Task: estimate the r2SCAN result for HfIn$_{2}$F$_{11}$ (Ibam).
Answer: hole mass (along c) 9.6 m_e, hole mass (along a) 10 m_e and hole mass (along b) 19 m_e

Q: What does r2SCAN + SOC give for CdCu$_{2}$GeSe$_{3}$S (Cm) (remark: The undoped crystal's own electrons and holes change the coefficient by 10 μV/K or more up to 10¹⁹ per cm³ at 600 K and up to 10²⁰ at 900 K, and the second set's often at heavier doping and lower temperature too. Those values, of which some even have their sign reversed, hang on the gap, and on giving electrons and holes the same relaxation time. r2SCAN usually makes a gap too narrow. HSE06 gives these bands a gap of 0.97 eV)?
A: The undoped carriers of each sign (300 K) is 1.6e+16 per cm³, the undoped carriers of each sign (600 K) is 9e+17 per cm³ and the undoped carriers of each sign (900 K) is 5e+18 per cm³.

Q: What does HSE03 give for VAu4 (I4/mmm) (-1.5% biaxial strain in the (001) plane)?
A: The volume is 16.5 Å³ per atom.

Q: What does r2SCAN+U give for CuTlAsO$_{4}$ (C2/c)?
A: The volume is 16.1 Å³ per atom.